Calculated properties

Within SevenNet-l3i5 (machine-learned potential), trigonal In2Rh2Sn (space group P-3m1, No. 164) (ε_biax = -1.5% in the (0001) plane) (remark: without LO-TO splitting) is found to have a top zone-centre optical mode of 157 cm^-1.